Computed values

- Sr<sub>2</sub>BiAmO<sub>6</sub> (P2<sub>1</sub>/c, No. 14): r2SCAN meta-GGA unsigned on-site spin magnetic moment (Am, w/ SOC) 3.93 μB
- C<sub>14</sub>H<sub>4</sub>N<sub>2</sub>O<sub>8</sub>Zn<sub>2</sub> (P4<sub>2</sub>/mnm, No. 136): r2SCAN+rVV10 volume per atom 16.5 Å³ per atom